- antifluorite potassium telluride, external pressure of 1.5 GPa: HSE06@PBE calculated smallest direct gap 3.279 eV
- hexagonal indium(III) nitride: PBE0 calculated smallest direct gap 1.267 eV [experiment: band gap = 0.7 eV (approximate)]